First-principles data

DFT (r2SCAN) gives C14 Laves phase ScRe2 a total magnetic moment of 0.00 μB per formula unit.

DFT (r2SCAN) predicts that Hf3Fe2Si3 (Cmcm) has a total magnetic moment of 0.00 μB per formula unit.